Simulation summary

compound & symmetry & theory & result \\
\hline
Zn2TeS & Cm & r²SCAN & density 5.08 g/cm3; energy relative to competing phases 50 meV per atom; atomisation energy per atom 2.77 eV/atom \\
Cr2MoCu12 & I4/m & PBEsol & density 8.884 g/cm3; mean distance to the closest neighbouring atom 2.546 angstrom; a-axis length 5.737 angstrom; c-axis length 10.93 angstrom; average Cu-site bond length (12 nearest neighbors) 2.568 angstrom \\